First-principles data

P42/mnm TaO2(100) on P63/mmc MoSe2(0001); r²SCAN+rVV10 with HSE06 band edges (remark: this method failed a lab check: a barrier's change between two metals on one substrate); n-type Schottky barrier height: 0.31 eV; p-type Schottky barrier height: 1.09 eV
InAgTe₂O₈ (space group C2/m, No. 12); PBEsol; conduction-band effective mass: 0.42 m_e
Ga₂AgLa₃ (space group P4/mmm, No. 123); r²SCAN; incompressibility: 54 GPa
Pd₄NiIr (space group Amm2, No. 38); PBEsol+DMFT; largest screened d-shell local moment in the paramagnetic phase: 0.803 μB; maximum equal-time d-shell moment: 1.037 μB
AuLaSrSeS₂ (space group Cmcm, No. 63); r²SCAN+rVV10 and r²SCAN; Fröhlich coupling constant α for electrons: 1.23; polaron binding energy for electrons: 30 meV; electron-polaron mass m_pol: 0.34 m_e; hole polaron coupling constant (Froehlich alpha): 2.33; polaron binding energy for holes: 58 meV
PdCu₂O₄ (space group P1̄, No. 2), temperature: 600 K; r²SCAN; frequency below which phonons contribute 50% of κL: 80 1/cm; frequency below which phonons contribute 90% of κL: 204 1/cm
MoTaB₂ (space group Amm2, No. 38); r²SCAN; elastic constant C11: 583 GPa; elastic constant C12: 189 GPa; elastic constant C13: 178 GPa; elastic constant C22: 525 GPa; elastic constant C23: 200 GPa; elastic constant C33: 568 GPa
SnNi₆Sb (space group P6̄m2, No. 187); HSE12; DOS near EF (about ±0.4 eV): 0.342 states/eV per atom; Hill shear modulus: 73.40 GPa; VRH Young's modulus: 195.1 GPa; highest zone-center phonon frequency of the computed cell: 261.9 1/cm; mixing energy relative to Ni₃Sn and Ni₃Sb in the P63/mmc structure: -3.143 meV per atom; Poisson's ratio (Hill): 0.329